DFT results

marcasite-type iron diselenide, +1% uniaxial strain along [001] / PBEsol / longest distance from Se to its first shell of neighbours: 2.564 Å / mean transverse strain: -0.235 %